Calculated properties

C$_{12}$H$_{12}$Br$_4$O$_2$ [C2/c] by r2SCAN+rVV10 → main component V$_{zz}$ of the EFG tensor at O -18.9 ×10²¹ V/m², O-site field-gradient asymmetry parameter 0.96, abs(C$_Q$) for O 11.7 MHz, highest nuclear quadrupole resonance frequency of oxygen 3.11 MHz
barium indium tin nitride Ba$_2$In$_2$SnN$_4$ [C2/m] by r2SCAN meta-GGA → formation energy per atom -0.4 eV per atom
intermetallic CaYRhPd [P4mm] by r2SCAN meta-GGA → absorption cross section per unit volume of a small sphere in water from 400 to 700 nm 31 μm²/μm³, absorption cross section per unit volume of a small sphere in water from 700 to 1350 nm 4.9 μm²/μm³
intermetallic TiNb$_2$Co$_4$Zn [P4/mmm] by DFT (PBEsol) → density 8.53 g/cc, signed distance to the hull of all other phases (positive above) 115 meV atom⁻¹, total DOS at the Fermi energy 0.85 per eV per atom
Sb2O3F3 [R32] by r2SCAN+rVV10 → shear modulus G 14 GPa, E 37 GPa
orthorhombic ScAlN$_2$ (100) [wurtzite (11-20)] covered by cubic ZnAl$_2$O$_4$ (111) by r2SCAN+rVV10 with HSE06 band edges → valence band offset (ZnAl$_2$O$_4$ relative to ScAlN$_2$) -2.44 eV, conduction band offset (ZnAl$_2$O$_4$ relative to ScAlN$_2$) -0.61 eV
intermetallic Ca$_2$RhAg [P4/mmm] by r2SCAN meta-GGA → main component V$_{zz}$ of the EFG tensor at Ag 1.98 ×10²¹ V/m², Ag-site field-gradient asymmetry parameter 0.00
barium germanide Ba$_2$Ge [Pnma] by HSE06 + SOC → intrinsic Seebeck coefficient at 300 K -62 μV K⁻¹, intrinsic Seebeck coefficient at 600 K -27 μV K⁻¹
intermetallic TiTa$_8$W$_2$ [C2/m] by r2SCAN meta-GGA → titanium 3d density of states at the Fermi energy per eV per titanium atom 1.50, tantalum 5d density of states at the Fermi energy per eV per tantalum atom 0.87, tungsten 5d density of states at the Fermi energy per eV per tungsten atom 0.53
Zr$_3$NiIr$_2$GaAl$_2$ [Amm2], (010) surface, terminated by half a layer of Al, with Ir beneath by r2SCAN meta-GGA → electron work function 4.3 eV
barium bismuth iridium oxide Ba$_2$BiIrO$_6$ [P-1] by r2SCAN meta-GGA → energy separation to the next valence band of the same spin 0.32 eV
intermetallic Mg$_2$Ga$_2$Al$_3$ [Cmmm] by r2SCAN meta-GGA → worst-axis ρ$_{0λ}$ 9.33 ×10⁻¹⁶ Ω m²
Er3CuGeS7 [P63], at 300 K by r2SCAN meta-GGA → κ$_L$ along a 1.8 W m-1 K-1, lattice contribution to the b-axis thermal conductivity 1.8 W m-1 K-1, lattice thermal conductivity along the c axis 2.0 W m-1 K-1
potassium terbium protactinium sulfide K$_3$Tb$_3$PaS$_8$ [R-3m] by r2SCAN+rVV10 (remark: 4f levels left out) → energy above the ground-state hull 21 meV atom⁻¹, density 4.34 g/cc, net magnetisation without the 4f contribution 1 μB per formula unit, ΔE$_f$ with SOC -2.116 eV per atom
AuBiAs [P213] by DFT (PBEsol) → Poisson's ratio (Hill) 0.378, polycrystalline longitudinal sound velocity 3.265 km/s, aggregate shear-wave velocity V$_S$ 1.445 km/s, Debye temperature (elastic) 169.6 K
filled skutterudite PrFe$_4$P$_{12}$ by r2SCAN meta-GGA → distance between the nearest iron and phosphorus atoms 2.25 Å, distance between the nearest praseodymium and phosphorus atoms 3.00 Å
intermetallic SrMgPd [Pnma], (001) surface, Sr-terminated, with Pd beneath by r2SCAN meta-GGA → surface formation energy 0.8 J/m2
double perovskite Ba$_2$YSbO$_6$ [Fm-3m], vacant yttrium site (Vac$_\text{Y}$) by r2SCAN with HSE06 band edges → E$_{CBM}$ - E(2-/3-) 4.46 eV
BaMg2F6 [P4/mmm] by r2SCAN meta-GGA → average on-site force constant of Ba 141 N/m, average on-site force constant of Mg 185 N/m, average on-site force constant of F 102 N/m
PuTeO$_5$ [Pbcm] by r2SCAN+rVV10 → energy above the ground-state hull 42 meV atom⁻¹, E$_{coh}$ 5.01 eV per atom, density 7.21 g/cc, ΔE$_f$ with SOC -2.129 eV per atom
intermetallic Sc$_8$Ni$_2$Rh [C2/m] by r2SCAN meta-GGA → unscreened plasma energy of the conduction electrons 1.81 eV, smallest principal Drude plasma energy ħω_p 1.38 eV, energy of the lowest plasmon mode 13.02 eV, solar absorptance at zero transmittance 48 %, T$_{lum}$ (film thickness 10 nm) 29 %, spectral width of the hyperbolic regime 0.00 eV
intermetallic Zr$_2$FeIr [Fm-3m] by r2SCAN meta-GGA → total magnetic moment per atom 0.3 μ_B/atom
barium tetrafluorostannate [Cmcm], 119Sn Mössbauer spectroscopy by r2SCAN meta-GGA → Sn isomer shift δ (vs. CaSnO$_3$ or SnO$_2$) 3.20 mm/s, tin quadrupole splitting Δ 2.16 mm/s, main component V$_{zz}$ of the EFG tensor at Sn -25.9 ×10²¹ V/m², Sn-site field-gradient asymmetry parameter 0.16
intermetallic Ta$_4$Au [I4/m], +2% biaxial strain in the (110) plane, other dimensions held by DFT (PBEsol) (remark: without LO-TO splitting) → highest Γ-point phonon frequency 171 cm⁻¹